DFT results

CaHf2Ir3(0 0 1) (P4/mmm) by RPBE -> energy of adsorption of CO (GGA-RPBE) -1.042 eV